Computed values

| crystal | symmetry | functional | result |
|---|---|---|---|
| RhPdBe2 | Cmcm | DFT-r2SCAN | unit cell volume 345.3 Å³; number of atoms in the cell 32 |
| Hf<sub>2</sub>N<sub>4</sub>NbTi | R3m | DFT-r2SCAN | unit cell volume (hexagonal axes, 24 atoms) 261.8 Å³ |
| Ge<sub>2</sub>HfO<sub>6</sub>Ti | Pmm2 | DFT-PBE | unit cell volume 135.1 Å³; number of formula units Z 1; volume per atom 13.51 Å³ |
| C<sub>2</sub>PbSi | P-4m2 | PBE+D3 | unit cell volume 55.52 Å³; number of formula units Z 1; volume per atom 13.88 Å³ |
| GaPZr<sub>2</sub> | R-3m | HSE12 | unit cell volume (hexagonal axes) 229.9 Å³; number of atoms in the cell 12 |
| KSe | P63/mmc | DFT-PBEsol | unit cell volume (8 atoms) 262.9 Å³ |
| O<sub>4</sub>Os | I-42m | HSE06+D3 | unit cell volume 177.3 Å³; number of formula units Z 2 |
| Ag<sub>4</sub>La<sub>5</sub>Si | P4/mmm | DFT-PBEsol | unit cell volume 259.7 Å³; number of atoms in the cell 10 |
| NbSi<sub>4</sub>Ti<sub>3</sub> | Pmmm | SevenNet-l3i5 (machine-learned potential) | unit cell volume 121.3 Å³; number of formula units Z 1 |
| SnTi<sub>5</sub> | Cmmm | MACE-MPA-0 (machine-learned potential) | unit cell volume (Z = 2) 213.6 Å³ |
| SrTi2HfO6 | R32 | MACE-MPA-0 (machine-learned potential) | unit cell volume (hexagonal axes, 30 atoms) 352.7 Å³; volume per atom 11.76 Å³ |
| GeS<sub>5</sub>Sr<sub>2</sub>Zn | P2<sub>1</sub>/c | DFT-r2SCAN | unit cell volume 1703 Å³; number of formula units Z 8; volume per atom 23.65 Å³ |